- W2MoTe2Se4 (P3m1): r2SCAN shifted to the HSE06 gap with spin–orbit coupling computed onset above band gap 0.70 eV, onset of direct absorption at 10 per μm 1.75 eV, direct absorption at 589 nm 17 per μm, efficiency of an ideal solar cell 0.5 μm thick by direct absorption 10.9 %
- thallium bismuth selenide(111) slab (P4/mmm): r2SCAN+rVV10 (remark: perhaps lowered by a distortion) surface energy 0.23 J/m²
- P-4m2 Ga2AsP(001) [zincblende (100)] on R-3 La4Ti3O12(10-14): r2SCAN+rVV10 shortest distance across 1.86 Å
- Cs3BaCa2Cl9 (P-3m1): r2SCAN+rVV10 hole mass (in the ab plane) 2.9 m_e, hole mass (along c) 3.6 m_e
- CClN (R3m): rVV10 bulk modulus 12 GPa
- MgMnF5 (P21/c): DFT-HSE06 sizes of the largest moments within atomic spheres (Mn) 3.24 μB
- CaCoP2O7(001) slab (P-1), top layer O, then O and CaP, from the bulk band edges: r2SCAN+U surface ionization energy 7.89 eV
- Al5Sb3Se3 (Pmm2), uniaxial strain ∥ [010]: +0.8%: DFT-HSE06 computed smallest direct gap 1.452 eV, hole mass (harmonic mean over directions) 0.282 m_e, energy relative to the unstrained cell 0.391 meV/atom, uniaxial stress, positive in tension 0.575 GPa
- ZrCoSi2 (Immm): DFT-r2SCAN resistivity times mean free path along worst axis 30.6 ×10⁻¹⁶ Ω m²
- SrAu5Al2 (Immm): DFT-r2SCAN colour CIELAB (L*) 89, colour CIELAB (a*) -3, colour CIELAB (b*) 3, colour CIELAB (C*) 4
- TbTaO4 (C2/c): DFT-r2SCAN rms displacement at 298 K (O, a) 0.077 Å, rms displacement at 298 K (O, b) 0.075 Å, rms displacement at 298 K (O, c) 0.078 Å
- bismuth tetroxide (C2/c), (001) plane strained biaxially by +2%: GW (G₀W₀@r2SCAN) computed smallest direct gap 2.242 eV; vs measured: unstrained BiO2 (monoclinic, C2/c): optical gap = 2.0 eV (powder, UV-Vis diffuse reflectance)
- Sr3CaTi4O12 (C2), electrons as charge carriers: r2SCAN with spin–orbit coupling Seebeck coefficient at 300 K (doping 1e+18 per cm³) -604 μV/K, Seebeck coefficient at 300 K (doping 1e+19 per cm³) -408 μV/K, Seebeck coefficient at 300 K (doping 1e+20 per cm³) -228 μV/K, Seebeck coefficient at 300 K (doping 1e+21 per cm³) -94 μV/K
- AuCdSb (F-43m): DFT-r2SCAN reflectance (450 nm) 67 %, reflectance (550 nm) 54 %, reflectance (633 nm) 48 %, reflectance (650 nm) 48 %
- NaRh2GeAs (I4mm): DFT-r2SCAN interband ε2 (0.5 eV) 21, interband ε2 (0.75 eV) 24, interband ε2 (1 eV) 18, interband ε2 (1.25 eV) 17, interband ε2 (1.5 eV) 13, interband ε2 (2 eV) 16
- PmMnOSe2 (P4/nmm): DFT-HSE06 (remark: 4f levels left out) computed gap of one spin 1.70 eV